| Formula | Symmetry | Theory | Result |
|---|---|---|---|
| β-GaAlO3 | - | PET-OMat-S (machine-learned potential) | unit cell volume (20 atoms) 208.2 Å³ |
| InGaCdO4 | Imma, #74 | r2SCAN meta-GGA | unit cell volume 352.9 Å³; number of atoms in the cell 28 |
| Ni3O4 | Cmmm, #65 | r2SCAN meta-GGA | unit cell volume 136.6 Å³; number of atoms in the cell 14 |
| CrFeIr4Ge2 | R-3m, #166 | DFT (PBEsol) | unit cell volume (hexagonal axes, 24 atoms) 332.7 Å³ |
| Ti3Al7 | C2/m, #12 | DFT (PBEsol) | unit cell volume 620.8 Å³; number of formula units Z 4 |
| Na3Li3Bi2 | P-6m2 | DFT (PBE) | unit cell volume 214.4 Å³; number of atoms in the cell 8 |
| baddeleyite (ZrO2) | - | DFT-LDA | unit cell volume 136.3 Å³; number of formula units Z 4 |
| Ag2Cu3Al3 | C2/m, #12 | vdW-DF-cx | unit cell volume (Z = 2) 227.8 Å³ |
| NaLuO2 | R-3m, #166 | r2SCAN meta-GGA | unit cell volume (hexagonal axes, Z = 3) 156.7 Å³; volume per atom 13.06 Å³ |
| KBaTi2O6 | P4/mmm, #123 | SevenNet-0 (machine-learned potential) | unit cell volume (Z = 1) 128.3 Å³ |
| hcp Cd | P63/mmc, #194 | r2SCAN meta-GGA | unit cell volume (2 atoms) 44.03 Å³; volume per atom 22.02 Å³ |
| PbBeZn2Se4 | P3m1, #156 | r2SCAN meta-GGA | unit cell volume 195.2 Å³; number of formula units Z 1; volume per atom 24.40 Å³ |